Q: What does HSE06 give for MgCoMn$_{2}$ (#216) (remark: doubtful; another spin order may be lower)?
A: The total spin moment is 0.99 μB per formula unit.

Task: estimate the r²SCAN+U result for Mo$_{7}$La$_{7}$O$_{30}$ (#148) (remark: the magnetic order is undecided).
Answer: magnetic moment 3.00 μB/formula unit

Task: estimate the r²SCAN+rVV10 result for Sn$_{2}$O (#5).
Answer: magnetic moment per formula unit 0.00 μB

Q: What does r²SCAN+U give for Mn$_{2}$Co$_{7}$Li$_{11}$O$_{20}$ (#2)?
A: The total magnetic moment is 0.00 μB per formula unit.

Task: estimate the r²SCAN result for CdPt$_{2}$La$_{4}$As$_{3}$ (#156).
Answer: total magnetic moment per formula unit 0.00 μB

Q: What does r²SCAN give for SnY$_{2}$Se (#166)?
A: The magnetic moment per formula unit is 0.00 μB.

Task: estimate the LDA result for ReMoSe$_{4}$ (#160) (remark: doubtful: the smearing may have much effect on the result).
Answer: net magnetic moment 0.00 μB/formula unit

Q: What does r²SCAN+U give for CoNaF$_{3}$ (#161)?
A: The net magnetic moment is 0.00 μB/formula unit.